Computed values

## Ge₄Se₃S (space group P1̄, No. 2), gallium dopant on a germanium site, atomic position 2i: 0.24, 0.87, 0.38
r2SCAN+rVV10 with HSE06 band edges results
zero-phonon transition energy for electron capture by the q = 0 defect: 1.00 eV
relaxation energy E_rel (electron capture, initial charge 0): 0.32 eV
average phonon energy for electron capture in charge state 0: 22 meV
S (Huang–Rhys, lower bound) for e⁻ capture at q = 0: 14.4
classical energy barrier to non-radiative electron capture by the defect in charge state 0: 0.36 eV
photoluminescence peak energy for radiative recombination of a conduction-band electron with the defect in charge state 0: 0.68 eV

## AgP₁₅ (space group P1̄, No. 2), silicon dopant on a phosphorus site, atomic position 2i: 0.37, 0.55, 0.63
DD-RSH-CAM results
(0/-) thermodynamic transition level above the valence band edge: 0.75 eV
(0/-) thermodynamic transition level below the conduction band edge: 0.92 eV

## Sr4OF6 (space group P42/nmc)
r²SCAN results
static k value: 7

## Si(110) on a BeTe(110) substrate
r2SCAN+rVV10 with dielectric-dependent hybrid r2SCAN band edges results
valence band offset (Si relative to BeTe): 0.42 eV

## NiAc₂PbO₆ (space group C2/m, No. 12)
r2SCAN+U results
energy above the convex hull: 26 meV/atom
ρ: 9.58 g/cm3
heat of formation with spin-orbit effects included: -2.449 eV per atom

## CaCuGe2O6 (space group P21/c)
r²SCAN results
E(VB) − E(VB−1) in the spin channel of the valence-band maximum: 0.00 eV

## Tm3Sb (space group P42/n)
r2SCAN+rVV10 results
remark: metallic, and in good metals electrons carry most of the heat
bulk/shear modulus ratio: 1.86
longitudinal sound velocity: 3.47 km s⁻¹
transverse sound velocity: 1.94 km s⁻¹
vm: 2.16 km s⁻¹
Debye characteristic temperature: 213 K
amorphous limit of the lattice thermal conductivity: 0.45 W m-1 K-1

## Al0.875Ti0.125N (space group P63mc), random alloy
r²SCAN results
E_mix: 106.0 meV/atom
enthalpic interaction parameter: 1.939 eV per shared site
net magnetic spin moment μ_spin: 0.06 Bohr magnetons per atom
ρ: 3.39 g/cm3
V/V_Vegard − 1: 1.4 %

## TiZrSc (space group P6̄m2, No. 187)
r²SCAN results
magnetic polarization J: 0.088 T
spin polarization at EF: -39 %

## La₃Ir₀.₁₂₅Nb₀.₈₇₅O₇ (space group Cmcm, No. 63), randomly substituted solid solution
r²SCAN results
E_mix: -0.3 meV/atom
enthalpic interaction parameter: -0.029 eV per shared site
ρ: 6.38 g/cm3
V/V_Vegard − 1: 0.6 %

## NiLi₂Cl₅ (space group Cmcm, No. 63)
r2SCAN+U+rVV10 results
hole effective mass along the a axis: 1.1 mₑ
c-axis hole mass mh,c: 3.5 mₑ
hole effective mass along the b axis: 5.7 mₑ

## W₂ScAgO₈ (space group C2/c, No. 15)
r²SCAN results
rms displacement of Ag along the a axis at 298 K: 0.098 Å
rms displacement u_rms of Ag along [010] at T = 298 K: 0.113 Å
298 K rms displacement ⟨u_c²⟩^(1/2) of silver atoms: 0.098 Å
rms displacement of Sc along the a axis at 298 K: 0.075 Å
rms displacement u_rms of Sc along [010] at T = 298 K: 0.086 Å
298 K rms displacement ⟨u_c²⟩^(1/2) of scandium atoms: 0.076 Å